First-principles data

RbPuP2S7 in P21/c by r²SCAN → unit-cell volume (44 atoms) 1132 Å³
In<sub>4</sub>MgS<sub>3</sub> in No. 13 by PBEsol → unit-cell volume (16 atoms) 372.9 Å³